Rb3TaSe2Po2 (space group No. 42) was studied in PBEsol, where its static dielectric constant ε0 equals 8.3.

K2AgSbS4 (space group No. 34) was studied in r2SCAN+rVV10, where its ratio of bulk to shear moduli (K/G) equals 1.96, its longitudinal sound velocity equals 3.55 km/s, its transverse wave speed cT equals 1.95 km/s, its vm equals 2.18 km/s, its θD equals 218 K and its minimum lattice contribution to the thermal conductivity equals 0.47 W m⁻¹ K⁻¹.

YNi3B2 (space group No. 191) was studied in r²SCAN, where its 4d-projected electron count per Y site in the occupied bands equals 2.2, its occupied Y 4d band centre relative to EF equals -3.48 eV, its 3d-projected electron count per Ni site in the occupied bands equals 8.7, its occupied Ni 3d band centre relative to EF equals -2.88 eV, its 2p-projected electron count per B site in the occupied bands equals 2.7 and its occupied B 2p band centre relative to EF equals -4.20 eV.

Within r2SCAN with HSE06 band edges, Al substituting for Si in La2Si2O7 (space group No. 12) (growth conditions most conducive to defect formation) is found to have a defect formation energy with EF halfway between the VBM and CBM of 0.29 eV.

LiTi17Ta3C14O10 (space group No. 164) was studied in r²SCAN, where its volume per atom equals 10.7 Å³ per atom.

Negative charge carriers (e⁻) in Ge4SiS6 (space group No. 9) was studied in HSE06 + SOC, where its 900 K Seebeck coefficient when doped to 1e+18 carriers per cubic centimeter equals -700 uV/K, its 900 K Seebeck coefficient when doped to 1e+19 carriers per cubic centimeter equals -502 uV/K, its 900 K Seebeck coefficient when doped to 1e+20 carriers per cubic centimeter equals -305 uV/K and its 900 K Seebeck coefficient when doped to 1e+21 carriers per cubic centimeter equals -119 uV/K.

Within SevenNet-0 (machine-learned potential), CaAs2 (space group P21/m) (remark: doubtful: it relaxed to a cell whose proportions differ from the given one's by over 8%) is found to have a volume per atom of 23.6 Å³ per atom.

ZrTa3Co2 (space group No. 42) was studied in r²SCAN, where its imaginary part of the dielectric constant due to interband transitions at 3 eV equals 19 and its imaginary part of the dielectric constant due to interband transitions at 5 eV equals 10.